## monoclinic Tm3Cu4Sn4 (C2/m, no. 12)
r2SCAN meta-GGA results
elastic constant C11: 173 GPa
elastic constant C12: 45.6 GPa
elastic constant C13: 53.0 GPa
elastic constant C22: 170 GPa
elastic constant C23: 74.3 GPa
elastic constant C33: 156 GPa